Q: What does r2SCAN meta-GGA give for La2Au3Sn6 (I4mm)?
A: The mean Bader charge (La) is 1.53 e, the mean Bader charge (Au) is -1.00 e and the mean Bader charge (Sn) is -0.01 e.

Q: What does r2SCAN meta-GGA give for Nb4InC2Sb (P-6m2, #187)?
A: The mean Bader charge (Nb) is 1.29 e, the mean Bader charge (In) is -0.57 e, the mean Bader charge (C) is -1.89 e and the mean Bader charge (Sb) is -0.79 e.

Q: What does r2SCAN meta-GGA give for hexagonal BaVS3 (P63/mmc)?
A: The mean Bader charge (Ba) is 1.56 e, the mean Bader charge (V) is 1.60 e and the mean Bader charge (S) is -1.05 e.

Q: What does r2SCAN meta-GGA give for La4Zn2Ga (R-3m, #166)?
A: The mean Bader charge (La) is 0.99 e, the mean Bader charge (Zn) is -1.37 e and the mean Bader charge (Ga) is -1.21 e.

Task: estimate the r2SCAN meta-GGA result for LiYb2Pt2 (Immm, #71).
Answer: mean Bader charge (Li) 0.85 e, mean Bader charge (Yb) 1.35 e and mean Bader charge (Pt) -1.78 e

Q: What does r2SCAN meta-GGA give for Ba2Ir3SbO12 (C2, #5)?
A: The mean Bader charge (Ba) is 1.70 e, the mean Bader charge (Ir) is 2.12 e, the mean Bader charge (Sb) is 3.04 e and the mean Bader charge (O) is -1.07 e.

Task: estimate the r2SCAN+rVV10 result for Na2SnHBr5 (Cmc2_1, #36).
Answer: mean Bader charge (Na) 0.89 e, mean Bader charge (Sn) 1.18 e, mean Bader charge (H) 0.21 e and mean Bader charge (Br) -0.63 e

Q: What does r2SCAN meta-GGA give for CaAg (Pm-3m)?
A: The mean Bader charge (Ca) is 1.34 e and the mean Bader charge (Ag) is -1.34 e.

Q: What does r2SCAN meta-GGA give for Rh3Zn5 (Cmmm)?
A: The mean Bader charge (Rh) is -0.59 e and the mean Bader charge (Zn) is 0.35 e.

Q: What does r2SCAN meta-GGA give for ScZr5Zn4 (P4/mmm, #123)?
A: The mean Bader charge (Sc) is 1.07 e, the mean Bader charge (Zr) is 0.68 e and the mean Bader charge (Zn) is -1.11 e.

Task: estimate the r2SCAN meta-GGA result for NpHO (R-3m).
Answer: mean Bader charge (Np) 2.03 e, mean Bader charge (O) -1.35 e and mean Bader charge (H) -0.68 e

Q: What does r2SCAN meta-GGA give for schreibersite (Fe2NiP)?
A: The mean Bader charge (Fe) is 0.41 e, the mean Bader charge (Ni) is -0.03 e and the mean Bader charge (P) is -0.79 e.

Task: estimate the r2SCAN meta-GGA result for Sr2Pt3CuSb4 (P-4m2, #115).
Answer: mean Bader charge (Sr) 1.45 e, mean Bader charge (Pt) -1.14 e, mean Bader charge (Cu) -0.03 e and mean Bader charge (Sb) 0.14 e

Q: What does r2SCAN meta-GGA give for La8Ag2Zn (C2/m, #12)?
A: The mean Bader charge (La) is 0.65 e, the mean Bader charge (Ag) is -1.77 e and the mean Bader charge (Zn) is -1.67 e.

Task: estimate the r2SCAN+U result for SrV3(BO3)4 (P1, #1).
Answer: mean Bader charge (Sr) 1.67 e, mean Bader charge (V) 2.12 e, mean Bader charge (B) 2.42 e and mean Bader charge (O) -1.48 e

Task: estimate the r2SCAN meta-GGA result for Sr2Rh3IrGe4 (P-4m2, #115).
Answer: mean Bader charge (Sr) 1.41 e, mean Bader charge (Rh) -0.58 e, mean Bader charge (Ir) -0.91 e and mean Bader charge (Ge) -0.04 e